Calculated properties

| compound | symmetry | system | functional | remark | result |
|---|---|---|---|---|---|
| tetragonal H4K2Mg | I4/mmm | Mn_Mg center, μi fixed by the host's decomposition phases | r²SCAN with HSE06 band edges | - | formation energy with Fermi level at valence band top (charge +3) -2.68 eV; formation energy with Fermi level at valence band top (charge +2) -1.60 eV; formation energy with Fermi level at valence band top (charge -1) 5.30 eV; formation energy with Fermi level at valence band top (charge -2) 10.60 eV |
| monoclinic BrMnSe2 | C2/m | - | r²SCAN+SOC | - | magnetic hardness parameter 1.08; bound on the energy product 28 kJ/m³; spin magnetisation 0.38 T |
| rhombohedral Am6O12Y | R-3 | - | r2SCAN meta-GGA | - | resistivity times mean free path along worst axis 70.0 ×10⁻¹⁶ Ω m²; spin polarisation of current 100 % |
| Ta6OsRu | C2/m | - | MACE-MPA-0 (machine-learned potential) | - | formation energy -0.2 eV per atom |
| tetragonal Rh6RuV | P4/mmm | - | r2SCAN meta-GGA | - | elastic constant (C11) 519 GPa; elastic constant (C12) 114 GPa; elastic constant (C13) 192 GPa; elastic constant (C33) 431 GPa; elastic constant (C44) 196 GPa; elastic constant (C66) 117 GPa |
| orthorhombic Al2O6Te | Pbcn | - | DD-r²SCANH with spin-orbit coupling | - | computed band gap 6.0 eV |
| monoclinic IGZO | P2/m | F_O-F_O pair, ordered mixed crystal | HSE06 hybrid DFT | - | binding energy (positive if they attract) (Fermi level at the valence band's top) -0.25 eV; binding energy (positive if they attract) (Fermi level at mid-gap) -0.25 eV; binding energy (positive if they attract) (Fermi level at the conduction band's bottom) -0.25 eV; binding energy (positive if they attract) (between neutral defects) -0.25 eV |
| BaTm2NiO5 | Pnma | - | r²SCAN+U | - | electron mass (along c) 1.5 m_e; electron mass (along b) 2.5 m_e; electron mass (along a) 43 m_e |
| tetragonal Ag2NiPd9 | P4/mmm | biaxially strained by -2% in the (001) plane | MACE-MPA-0 (machine-learned potential) | - | energy relative to the unstrained cell 5.140 meV/atom; mean in-plane stress, positive in tension -2.833 GPa |
| rhombohedral Na4PuSb3Te8 | R-3m | - | r²SCAN+rVV10 | - | volume 32 Å³ per atom |
| PbU2O2 | I4/mmm | (112) surface | r2SCAN meta-GGA | - | surface energy 1.0 J/m² |
| tetragonal strontium orthostannate | P42/ncm | biaxially strained by +3.6% in the (001) plane | PET-OMAD-S (machine-learned potential) | - | volume 15 Å³ per atom |
| tetragonal Ca2Cu4Si3Zn | P-4m2 | - | r2SCAN meta-GGA | - | electrons per atom (filled shells, Cu 3d) 9.7; band centre from the Fermi level (filled shells, Cu 3d) -3.63 eV; electrons per atom (filled shells, Zn 3d) 10; band centre from the Fermi level (filled shells, Zn 3d) -7.59 eV; electrons per atom (filled shells, Si 3p) 3.7; band centre from the Fermi level (filled shells, Si 3p) -2.95 eV |
| tetragonal CaMgP | I4/mmm | - | r2SCAN meta-GGA | - | bulk modulus 60 GPa |
| 1T-hafnium diselenide | - | - | rev-vdW-DF2 | - | lowest optical phonon at the zone centre (negative if imaginary) 94.13 cm⁻¹; mean lattice thermal conductivity at 300 K 8.110 W/(m K); lattice thermal conductivity across the c axis at 300 K 10.93 W/(m K); mean lattice thermal conductivity at 300 K with a single isotope of each element 8.191 W/(m K) |
| triclinic AuF6Pt | P-1 | - | r2SCAN meta-GGA | - | hole density of states mass 11 m_e; effective density of valence states at 300 K 9.2e+20 per cm³; distance to the next valence band of its spin 0.00 eV |
| SrSi2O5 | Cmce | neutral Sr vacancy, Sr-rich | r2SCAN meta-GGA | - | unrelaxed formation energy 10.70 eV |
| tetragonal BaHfN2 | P4/nmm | holes | HSE06+SOC | - | Seebeck coefficient at 600 K (doping 1e+18 per cm³) 688 μV/K; Seebeck coefficient at 600 K (doping 1e+19 per cm³) 491 μV/K; Seebeck coefficient at 600 K (doping 1e+20 per cm³) 302 μV/K; Seebeck coefficient at 600 K (doping 1e+21 per cm³) 136 μV/K |
| monoclinic AgO2Pd | P2/m | - | MACE-MPA-0 (machine-learned potential) | - | bulk modulus 86 GPa |
| half-Heusler PtSbSc | - | N_Sb center, under the most favorable growth conditions for the defect | r²SCAN with HSE06 band edges | further charges may be stable | formation energy with Fermi level in mid gap 4.79 eV |
| low kalsilite (AlKO4Si) | - | - | r2SCAN meta-GGA | - | largest longitudinal e 0.40 C/m²; largest longitudinal d 2.1 pC/N; size of hydrostatic d 1.1 pC/N; largest longitudinal g 36.5 mV m/N; largest thickness coupling k2 1.3 %; largest shear thickness coupling k2 0.6 % |
| V0.25Ti0.75Au4 | I4/m | random mixed crystal | r2SCAN meta-GGA | - | mean sizes of spin moments in atomic spheres (Ti) 0.08 μB; mean sizes of spin moments in atomic spheres (V) 2.34 μB |
| monoclinic MgSb2Se4 | C2/m | at T = 600 K | r²SCAN+rVV10 | - | lattice thermal conductivity 1.1 W/(m K); isotopically pure lattice thermal conductivity 1.1 W/(m K); lattice thermal conductivity in 100 nm grains 0.95 W/(m K); lattice thermal diffusivity 0.77 mm²/s; isochoric heat capacity 1.45 MJ/(m³ K); heat capacity weighted anharmonic linewidth percent of frequency 6.8 |
| H4NF | P-43m | - | HSE06 hybrid DFT | - | computed band gap 8.7 eV |